DFT results

crystal, space group, theory, harmonic vibrational entropy at 298 K from r2SCAN [J/(mol K)], minimum r2SCAN phonon frequency at cell-doubling zone-boundary points (negative if imaginary) [cm^-1], "max. phonon frequency at q = 0 (r2SCAN, without NAC) [cm^-1]", phonon DOS centroid (r2SCAN) [cm^-1], DFT-r2SCAN zero point energy [meV/atom], "largest imaginary phonon frequency (r2SCAN, given as negative, 0 if none) [cm^-1]"
antifluorite Li2Te, -, "r2SCAN, harmonic", 89.4, 57, 300, 214, 39.7, 0
GePtYb, #62, "r2SCAN, harmonic", 126.9, 39, 214, 115, 21.5, 0
Ba3NaO6Sb, #167, "r2SCAN, harmonic", 284, 60, 609, 268, 49.8, 0
WNiB2, P21/m, "r2SCAN, harmonic", 81.2, 56, 847, 376, 70.0, 0